Computed values

Crystal  Symmetry  System  Theory  Remark  Result
lanthanum(III) selenide (La<sub>2</sub>Se<sub>3</sub>)  P-3m1  -  r²SCAN+rVV10  -  electron density-of-states effective mass 2.4 m₀; effective DOS N<sub>c</sub> (T = 300 K) 9.1e+19 cm⁻³; energy separation between the two lowest conduction bands 0.00 eV; effective mass of holes 0.49 m₀; valence band DOS mass 0.46 m₀; N<sub>V</sub> (300 K) 7.8e+18 cm⁻³
SrHfVO5  C2/c  (100) surface, ending in O over O and SrHfVO  r²SCAN+U  -  atom-projected moment m of the V atoms closest to the surface 0.68 Bohr magnetons
PtAuGa<sub>2</sub>  Pmc2<sub>1</sub>  -  r2SCAN meta-GGA  -  cell volume per atom 17 Å3/atom
Nb<sub>2</sub>VGe<sub>2</sub>  P4/mbm  -  r2SCAN meta-GGA  -  mean atoms-in-molecules (AIM) charge on Nb 0.84 e; mean atoms-in-molecules (AIM) charge on V 0.73 e; mean atoms-in-molecules (AIM) charge on Ge -1.20 e
Ba<sub>3</sub>CaTa<sub>4</sub>Ir<sub>4</sub>  I4mm  under uniaxial strain of +2.4% in the [100] direction  DFT (PBEsol)  -  cell volume per atom 26 Å3/atom
chalcopyrite ZnSiAs2  I-42d  -  r2SCAN meta-GGA  -  cell volume per atom 21 Å3/atom
cubic SrZrO3  Pm-3m  electrons  HSE06 with spin–orbit coupling  -  maximum PF/τ at 300 K 12 ×10¹⁰ W/(m K² s); maximum PF/τ at 600 K 37 ×10¹⁰ W/(m K² s); maximum PF/τ at 900 K 73 ×10¹⁰ W/(m K² s)
V<sub>2</sub>Pt<sub>3</sub>Zn  P4/mmm  uniaxial strain ∥ [001]: +1.5%, transverse dimensions constant  PBEsol+DMFT  -  calculated E<sub>gap</sub> 0.0 eV
amorphous 70ZnO·30ZrO<sub>2</sub>  -  -  r²SCAN+rVV10  a learned potential made the glass  mass density 5.504 g/cm3; elastic modulus 106.724 GPa; average coordination number of the cations 4.800; average bond length d<sub>avg</sub> 2.038 Å; formation energy E<sub>f</sub> -2.347 eV/atom
Hf<sub>4</sub>TiC<sub>5</sub>  I4/m  -  r2SCAN meta-GGA  -  shear elastic modulus 190 GPa; Young's modulus E 453 GPa
beta-silicon nitride  P6<sub>3</sub>/m  (Al<sub>Si</sub> + Hf<sub>Si</sub>) complex  HSE06 hybrid DFT  -  E<sub>bind</sub> for (Al<sub>Si</sub>–Hf<sub>Si</sub>)<sup>×</sup> from Al<sub>Si</sub><sup>×</sup> + Hf<sub>Si</sub><sup>×</sup> (> 0 is attractive) 0.08 eV; E<sub>bind</sub> for (Al<sub>Si</sub>–Hf<sub>Si</sub>)′ from Al<sub>Si</sub>′ + Hf<sub>Si</sub><sup>×</sup> (> 0 is attractive) -0.03 eV
Tl<sub>2</sub>ZnI<sub>4</sub>  P2<sub>1</sub>  -  r²SCAN+rVV10 shifted to the HSE06 gap  -  static index of refraction (electronic only) 2.27; electronic contribution to the dielectric constant 5.14; real refractive index (589 nm) 2.39; zero-frequency electronic birefringence Δn(0) 0.057; Δn at 589 nm 0.069; Abbe's number 13
Y<sub>3</sub>Pd<sub>3</sub>Ga<sub>2</sub>  Cmcm  -  r2SCAN meta-GGA  -  optical dielectric constant (real part, 633 nm) -12; ε″(633 nm) 15
Cs3Bi2ScS6  C2/m  -  r²SCAN+rVV10  -  energy separation between the two highest valence bands 0.31 eV
Ta<sub>3</sub>Se<sub>2</sub>S<sub>4</sub>  P3m1  -  HSE06 hybrid DFT  -  calculated E<sub>gap</sub> 0.0 eV
V<sub>3</sub>Cr<sub>3</sub>Ge<sub>2</sub>  R32  -  r2SCAN meta-GGA  -  saturation magnetisation μ_0M_s 0.074 T; spin polarization of the density of states at the Fermi level 31 %
Mn<sub>5</sub>Fe<sub>5</sub>Si<sub>6</sub>  Amm2  -  r2SCAN meta-GGA  -  ρ 6.24 g/cm3
CaAg<sub>2</sub>Cu<sub>4</sub>  I4/mmm  -  r2SCAN meta-GGA  -  cell volume per atom 16 Å3/atom
Cr2Pd2Pt  I4/mmm  -  r2SCAN meta-GGA  -  ρ 11.76 g/cm3; energy relative to competing phases -7 meV/atom; E<sub>coh</sub> per atom 4.47 eV/atom; density of states at the Fermi level 0.79 per eV per atom
TiNb<sub>5</sub>C<sub>4</sub>  C2/m  -  r2SCAN meta-GGA  -  ρ 7.23 g/cm3; energy relative to competing phases 46 meV/atom; E<sub>coh</sub> per atom 7.37 eV/atom; density of states at the Fermi level 0.38 per eV per atom
Zn<sub>2</sub>Ga<sub>5</sub>Al<sub>4</sub>  P-1  -  r2SCAN meta-GGA  -  bare intraband plasma frequency ħω_p 10.10 eV; minimum unscreened ħω_p over polarizations 9.77 eV; lowest plasmon energy 14.43 eV; plasmonic FOM (−Re ε/Im ε) at 633 nm 2.7; fraction of incident sunlight absorbed by an opaque specimen 8 %; T<sub>lum</sub> (film thickness 10 nm) 8 %
B3Ni6Zn  Cmc21  -  r2SCAN meta-GGA  -  bare intraband plasma frequency ħω_p 2.64 eV; minimum unscreened ħω_p over polarizations 1.96 eV; lowest plasmon energy 14.83 eV; plasmonic FOM (−Re ε/Im ε) at 633 nm 0.18; fraction of incident sunlight absorbed by an opaque specimen 42 %; T<sub>lum</sub> (film thickness 10 nm) 30 %
C<sub>6</sub>H<sub>20</sub>FeN<sub>14</sub>O<sub>8</sub>  P-1  -  r²SCAN+rVV10  -  single-crystal elastic constant C45 0.9 GPa; single-crystal elastic constant C46 -0.7 GPa; single-crystal elastic constant C56 0.7 GPa
HfNH  F-43m  -  r2SCAN meta-GGA  -  constant-volume specific heat capacity at 298 K 0.218 J g⁻¹ K⁻¹
Cs<sub>2</sub>PtC<sub>2</sub>  P-3m1  T = 300 K  r2SCAN meta-GGA  -  median v<sub>g</sub> of heat-carrying phonons along the direction of lowest κ 0.98 km/s; median relaxation time τ of the heat carriers in the most thermally resistive direction 6.6 ps
Sc<sub>3</sub>Hf<sub>3</sub>N<sub>5</sub>  C2/m  (001) surface plane  r2SCAN meta-GGA  -  work function φ 2.7 eV
Ca<sub>2</sub>VO<sub>3</sub>  Immm  -  DFT (PBEsol)  -  maximum site-projected spin moment 2.308 Bohr magnetons
SnSe<sub>2</sub>(0001) [P-3m1]/Si(110) [Fd-3m] interface, lattice match 4  -  -  r²SCAN+rVV10  -  W<sub>sep</sub> 1.04 J m⁻²; shortest nearest-neighbour distance across the interface 2.28 Å; potential step due to the interface dipole 0.553 eV
alpha-Al2O3  R-3c  Hf on Al's site next to Hf on Al's site  PBE0  some electrons of Hf_Al–Hf_Al(-3) may be the host's own  (3−/2−) CTL above the VBM 8.22 eV
Cd<sub>3</sub>SbBr<sub>2</sub>Cl  Pm  -  r2SCAN meta-GGA  -  E<sub>f</sub> -0.8 eV/atom
MgZn<sub>2</sub>Se<sub>2</sub>Te  Cm  (010) surface plane, 6.2 Å thick film  DFT (PBEsol)  -  surface electron affinity 3.6 eV
ZrCu2As2  P-3m1  -  r2SCAN meta-GGA  -  mean atoms-in-molecules (AIM) charge on Zr 1.74 e; mean atoms-in-molecules (AIM) charge on Cu 0.22 e; mean atoms-in-molecules (AIM) charge on As -1.09 e